Simulation summary

Formula & Space group & Theory & Remark & Result \\
\hline
rhombohedral RbICl$_{6}$ & R$\bar{3}$m & PET-MAD-S 1.6 (machine-learned potential) & - & unit cell volume (hexagonal axes) 749.6 Å³; number of atoms in the cell 24 \\
Ba2CoO6W & Fm-3m & PET-OMat-S (machine-learned potential) & - & unit cell volume (Z = 4) 557.6 Å³; volume per atom 13.94 Å³ \\
monoclinic MgBe$_{2}$Se$_{3}$ & Cc & r²SCAN+rVV10 & - & unit cell volume (24 atoms) 474.7 Å³ \\
cubic La$_{2}$AgHg & Fm$\bar{3}$m & SG4 & - & unit cell volume (16 atoms) 438.7 Å³ \\
Co2SiO4 & Pnma & RPBE & - & unit cell volume (28 atoms) 310.5 Å³ \\
trigonal In$_{2}$Al$_{2}$NSb$_{3}$ & P3m1 & HSE06 & - & unit cell volume 215.5 Å³; number of formula units Z 1 \\
tetragonal Pd$_{2}$AgAl & P4/mmm & r²SCAN & - & unit cell volume (Z = 1) 60.34 Å³ \\
cubic Ba$_{4}$O$_{3}$ & P$\bar{4}$3m & BEEF-vdW & - & unit cell volume (7 atoms) 228.7 Å³; volume per atom 32.67 Å³ \\
rhombohedral In$_{4}$AlN$_{2}$As$_{3}$ & R3m & HSE06 & - & unit cell volume (hexagonal axes, 30 atoms) 648.7 Å³ \\
tetragonal Zr$_{3}$TaMoTc$_{3}$C$_{4}$ & P4mm & r²SCAN & - & unit cell volume 159.7 Å³; number of formula units Z 1 \\
tetragonal FeAgO$_{4}$ & I$\bar{4}$ & r²SCAN & - & unit cell volume (Z = 2) 168.2 Å³ \\
Rb2InBiBr6 & R3 & vdW-DF3-opt1 & doubtful: it relaxed to a cell whose proportions differ from the given one's by over 8% & unit cell volume (hexagonal axes) 1135 Å³; number of atoms in the cell 30 \\
monoclinic TiMn$_{3}$RuP$_{4}$ & P2$_{1}$/m & r²SCAN+rVV10 & - & unit cell volume 247.1 Å³; number of formula units Z 2 \\
monoclinic TiAl$_{5}$TaFe$_{2}$ & Cm & PET-OMat-S (machine-learned potential) & - & unit cell volume 266.3 Å³; number of atoms in the cell 18; volume per atom 14.80 Å³ \\
rhombohedral Cd$_{2}$Hg$_{5}$S$_{7}$ & R3m & PET-MAD-S 1.6 (machine-learned potential) & - & unit cell volume (hexagonal axes, 42 atoms) 1089 Å³; volume per atom 25.93 Å³ \\
Hf2MnFe2Ga & Cmcm & r²SCAN & - & unit cell volume 360.2 Å³; number of formula units Z 4 \\